Computed values

## TiNb4Mo3 [Pmmm]
r2SCAN meta-GGA results
colour CIELAB (L*): 81
colour CIELAB (a*): 1
colour CIELAB (b*): 2
colour CIELAB (C*): 2